- monoclinic ordered HgGeAs₁.₅P₀.₅ [C2], calculated at 300 K: r2SCAN+rVV10 50% quantile of the κL-weighted phonon frequency distribution for a 100 nm grain size 43 1/cm, 90% quantile of the κL-weighted phonon frequency distribution for a 100 nm grain size 117 1/cm